Simulation summary

| formula | space group | method | result |
|---|---|---|---|
| Mg$_{3}$Hg$_{3}$S$_{4}$Se$_{2}$ | #156 | PBEsol | cell volume V 302.1 Å³; number of formula units Z 1 |
| C$_{18}$Br$_{2}$F$_{10}$N$_{2}$S$_{2}$ | #14 | rVV10 | cell volume V 940.3 Å³; number of formula units Z 2; volume per atom 13.83 Å³ |
| InGa$_{2}$As$_{3}$ | #20 | HSE06 | unit-cell volume (24 atoms) 592.2 Å³ |
| Ti$_{3}$CoPt$_{2}$Ge$_{3}$ | #155 | HSE06 | unit-cell volume (hexagonal axes) 391.8 Å³; number of atoms in the cell 27 |
| Zr$_{10}$ON$_{10}$ | #1 | r²SCAN | unit-cell volume 261.7 Å³; number of formula units Z 1; volume per atom 12.46 Å³ |
| La$_{2}$Pd$_{4}$Al$_{3}$Si | #115 | r²SCAN | unit cell volume 193.8 Å³; number of atoms in the cell 10 |
| La4RhCu3 | Pmm2 | HSE06 | volume of the conventional unit cell 202.3 Å³; number of atoms in the cell 8 |
| zircon-type LaVO$_{4}$ | - | SOGGA11-X | unit cell volume 367.1 Å³; number of formula units Z 4 |
| Tl4(CO3)Cl2 | Amm2 | PBEsol | cell volume 445.2 Å³; number of formula units Z 2 |
| CoNi7 | I4/mmm | EAM (force field) | volume of the conventional unit cell (Z = 2) 174.9 Å³ |
| VW$_{2}$MoB$_{6}$ | #38 | r²SCAN | volume of the unit cell 182.2 Å³; number of atoms in the cell 20 |
| CuPb3O4 | Fmm2 | rev-vdW-DF2 | unit cell volume 614.1 Å³; number of atoms in the cell 32; volume per atom 19.19 Å³ |
| CdSiSe$_{2}$ | #187 | LDA | unit cell volume 192.2 Å³; number of atoms in the cell 8 |
| chalcopyrite MgGeSb$_{2}$ | - | PET-OMAD-S (machine-learned potential) | cell volume V 497.3 Å³; number of formula units Z 4 |
| PtSiS | #198 | HSE06 | unit cell volume 192.7 Å³; number of atoms in the cell 12 |
| Ra2Ba2O(O2)3 | Cmmm | r²SCAN+rVV10 | volume of the unit cell (44 atoms) 817.1 Å³ |
| AuCu3-type LaPd$_{3}$ | - | r²SCAN | cell volume (Z = 1) 74.78 Å³ |
| NaCaCdInBr$_{6}$ | #146 | r²SCAN | conventional cell volume (hexagonal axes, Z = 3) 961.8 Å³ |
| scheelite-type LuVO$_{4}$ | - | PET-OMat-S (machine-learned potential) | cell volume 277.6 Å³; number of formula units Z 4; volume per atom 11.57 Å³ |
| antifluorite Be$_{2}$C | - | r²SCAN | cell volume V 81.00 Å³; number of formula units Z 4 |
| LuLaSn$_{6}$ | #123 | r²SCAN | unit cell volume (Z = 1) 210.8 Å³ |
| KPt2Se3 | R-3m | r²SCAN+rVV10 | conventional cell volume (hexagonal axes, 36 atoms) 895.7 Å³; volume per atom 24.88 Å³ |
| HfCoAl2 | Cmcm | r²SCAN | unit-cell volume 244.0 Å³; number of atoms in the cell 16 |
| Rb$_{4}$PuF$_{10}$ | #12 | r²SCAN+U | conventional cell volume (30 atoms) 590.7 Å³ |